## MoPt12 (Im-3, no. 204)
DFT-r2SCAN results
volume of the conventional unit cell (Z = 2): 411.6 Å³
volume per atom: 15.83 Å³

## BaIr2Cu (Cm, no. 8)
DFT-r2SCAN results
volume of the conventional unit cell (8 atoms): 182.0 Å³

## Cr8Hf7ZrF48 (I4/mmm)
r2SCAN+U results
volume of the conventional unit cell (128 atoms): 2216 Å³

## Zr3Sb (I-4, no. 82)
DFT-r2SCAN results
volume of the conventional unit cell (Z = 8): 742.4 Å³

## Pb2Sn2Te2SSe (Cm, no. 8)
DFT-r2SCAN results
volume of the conventional unit cell: 494.2 Å³
number of atoms in the cell: 16

## SnZr2S3Se3 (P3m1, no. 156)
r2SCAN+D3(BJ) results
volume of the conventional unit cell (9 atoms): 218.5 Å³
volume per atom: 24.28 Å³

## RuSb2Te (P-1)
DFT-r2SCAN results
volume of the conventional unit cell (Z = 4): 406.9 Å³

## BeZrIrAl (P-43m, no. 215)
DFT-PBEsol results
volume of the conventional unit cell: 237.5 Å³
number of formula units Z: 4
volume per atom: 14.84 Å³

## Cs2TlYBr6 (Fm-3m)
r2SCAN+rVV10 results
volume of the conventional unit cell: 1626 Å³
number of atoms in the cell: 40

## FeSi2 (P4/mmm)
RPBE results
volume of the conventional unit cell: 38.20 Å³
number of formula units Z: 1

## CsRbCd2P2 (C2/m, no. 12)
PET-OMat-S (machine-learned potential) results
volume of the conventional unit cell: 389.5 Å³
number of formula units Z: 2

## LaNiO4 (P-1, no. 2)
DFT-PBEsol results
volume of the conventional unit cell (6 atoms): 76.64 Å³

## rock-salt manganese selenide
r2SCAN+rVV10 results
volume of the conventional unit cell (Z = 4): 157.2 Å³
volume per atom: 19.65 Å³

## ZrCuSiAs-type LaZnAsO
DFT-r2SCAN results
volume of the conventional unit cell (Z = 2): 152.2 Å³

## SrNi2Ga3 (P6/mmm, no. 191)
DFT-r2SCAN results
volume of the conventional unit cell: 100.4 Å³
number of formula units Z: 1

## VTa2B2 (P4/mbm, no. 127)
DFT-HSE06 results
volume of the conventional unit cell: 115.7 Å³
number of formula units Z: 2

## Sr2CaAl7 (P-4m2)
MACE-MPA-0 (machine-learned potential) results
volume of the conventional unit cell (Z = 1): 244.7 Å³
volume per atom: 24.47 Å³

## MgSnZnSe3 (P3m1, no. 156)
PET-OMat-S (machine-learned potential) results
volume of the conventional unit cell: 136.2 Å³
number of atoms in the cell: 6

## zinc-blende gallium antimonide (F-43m, no. 216)
SevenNet-l3i5+D3(BJ) (machine-learned potential) results
volume of the conventional unit cell: 219.9 Å³
number of atoms in the cell: 8
volume per atom: 27.49 Å³

## montroseite vanadium oxyhydroxide
r2SCAN+rVV10 results
volume of the conventional unit cell (Z = 4): 137.8 Å³

## C9H18S2Te (P21)
r2SCAN+rVV10 results
volume of the conventional unit cell (Z = 2): 569.4 Å³

## MgZnSSe (P4/mmm)
revTPSS results
volume of the conventional unit cell: 72.56 Å³
number of formula units Z: 1
volume per atom: 18.14 Å³

## Rb2PdS2 (Immm, no. 71)
MACE-MPA-0 (machine-learned potential) results
volume of the conventional unit cell (10 atoms): 271.1 Å³
volume per atom: 27.11 Å³

## Ca3CdO4 (Cmmm, no. 65)
DFT-HSE06 results
volume of the conventional unit cell (Z = 2): 216.8 Å³
volume per atom: 13.55 Å³